| crystal | space group | functional | result |
|---|---|---|---|
| RhSn₂ | I4/mcm, tetragonal | PBEsol | cell volume (Z = 4) 232.5 Å³ |
| Rb₃Y₄Cu₆O₄I₁₃ | Pmma, orthorhombic | r2SCAN | cell volume 1851 Å³; number of formula units Z 2; volume per atom 30.85 Å³ |
| Cu6GaSn | P-6m2 | r²SCAN+rVV10 | cell volume V 103.6 Å³; number of formula units Z 1 |
| EuIrSi₃ | I4mm, tetragonal | r2SCAN | unit-cell volume 176.0 Å³; number of atoms in the cell 10 |